First-principles data

SrMg₄Ge₃ [P4/mmm, #123] / PBEsol / c33: 100.2 GPa / c44: 40.20 GPa / polycrystalline Poisson's ratio ν (Hill average): 0.207 / polycrystalline longitudinal elastic wave velocity vl: 5.215 km/s / vt (polycrystal): 3.169 km/s / Debye temperature ΘD from the average sound velocity: 370.1 K
MnP-type PdSi [Pnma, #62], As_Pd, 1/16 substitution / PBEsol / DOS within ~0.4 eV of EF: 0.315 states/eV per atom
MgPd2Ga5 [Immm] / r2SCAN / Pd–Ga nearest-neighbor distance: 2.50 Å / Mg–Pd nearest-neighbor distance: 2.85 Å
Ta₃N₅ [Cmcm, #63] / r2SCAN / Fröhlich coupling constant αh: 0.80 / dimensionless Fröhlich coupling strength for conduction electrons: 0.83
YPt3Zn2 [P6/mmm] / r2SCAN / hyperbolic spectral bandwidth Δ(ħω): 0.00 eV / mean imaginary dielectric constant ε₂ due to interband transitions at wavelengths of 800 to 2500 nm: 35
dhcp Co / r2SCAN / N_3d(EF) of Co in states/(eV·Co atom): 0.54
Cmcm Hf3AlN(010) on P4bm Ba2TiSi2O8(100) / r2SCAN+rVV10 (remark: this method failed a lab check: work of separation) / ideal work of separation: 1.78 J m⁻²
rhombohedral BaTiO₃, Hᵢ, at the chemical potential limit most favorable to the defect / r2SCAN with HSE06 band edges (remark: further charges may be stable) / defect formation energy ΔHD,q (q = +1, EF = EV): -1.41 eV / defect formation energy ΔHD,q (q = -1, EF = EV): 6.67 eV
Ir₂Si [P6̄2m, #189] / HSE06 / DOS within ~0.2 eV of EF: 0.583 states/eV per atom
SrAl₂Si₂O₈ [C2/c, #15], p-type conduction / r2SCAN + spin-orbit coupling (remark: The holes are so heavy that they may hop rather than move in bands, which the calculation assumes) / thermoelectric power (TEP) at 600 K with doping of 1e+18 per cubic centimetre: 782 uV/K / thermoelectric power (TEP) at 600 K with doping of 1e+19 per cubic centimetre: 583 uV/K / thermoelectric power (TEP) at 600 K with doping of 1e+20 per cubic centimetre: 384 uV/K / thermoelectric power (TEP) at 600 K with doping of 1e+21 per cubic centimetre: 184 uV/K
SrCoTeO₅ [C2/c, #15], (110) face, 10.4 Å slab / r2SCAN+rVV10 / surface ionization potential: 4.53 eV
CdCl₂ [P3̄m1, #164] / r2SCAN+rVV10 / Cd–Cl nearest-neighbor distance: 2.64 Å